First-principles data

HBO2 (space group P212121)
functional: DFT-r2SCAN
theoretical density: 2.58 g/cc
atomisation energy per atom: 5.53 eV per atom
lab value: HBO2 (cubic, P-43n): density = 2.487 g/cm³ (single crystal)

ordered Mg0.5Cd0.5S (space group P3m1, no. 156)
functional: DFT-HSE06
calculated smallest valence-to-conduction band separation at the same k-point: 3.02 eV
theoretical density: 3.46 g/cc
ΔE vs. competing phases: 12 meV/atom

HoHg (space group Pm-3m, no. 221)
functional: DFT-r2SCAN
remark: 4f moments left out
net magnetic moment μ: 0.00 μB per atom

GdCo3B2 (space group P6/mmm, no. 191)
functional: DFT-r2SCAN
theoretical density: 9.09 g/cc
ΔE vs. competing phases: 37 meV/atom
atomisation energy per atom: 5.46 eV per atom

Ba2AgSb (space group Fm-3m, no. 225)
functional: r²SCAN+rVV10
theoretical density: 5.94 g/cc
ΔE vs. competing phases: 48 meV/atom
atomisation energy per atom: 3.47 eV per atom

antifluorite rubidium selenide, -1.5% biaxial strain in the (001) plane
functional: revTPSS
remark: doubtful
directional harmonic mean hole mass ⟨1/m_h*⟩⁻¹: 2.554 m_0

CdZnNCl (space group Pmm2)
functional: DFT-r2SCAN
mean atomic volume: 18.7 Å3/atom

ZnCN2 (space group I-42d)
functional: DFT-r2SCAN
theoretical density: 3.35 g/cc
ΔE vs. competing phases: -131 meV/atom
atomisation energy per atom: 4.81 eV per atom

ZrPtSe2Te2 (space group Pm, no. 6), isolated sheet, 2 layers
functional: PBE+D3(BJ)
cleavage energy: 0.61 J m⁻²

CaAu4Zn2 (space group I4/mmm, no. 139)
functional: DFT-PBEsol
resistivity anisotropy ρ_max/ρ_min: 1.02
ρ_ph(300 K) along the most conductive axis: 13.52 μΩ cm
line resistivity at 8 nm linewidth and 300 K (square cross-section): 30.2 μΩ cm
Drude transport lifetime τ_tr at T = 300 K: 10.7 fs
unscreened plasma energy ħω_p calculated with the PBEsol functional: 5.79 eV
phonon-limited electrical resistivity at 77 K from the Ziman formula: 2.88 μΩ cm

GdAl3 (space group P63/mmc)
functional: DFT-r2SCAN
mean atomic volume: 19.9 Å3/atom

MgB4 (magnesium tetraboride) (space group Pnma, no. 62)
functional: DFT-HSE06
calculated band gap E_g: 0.67 eV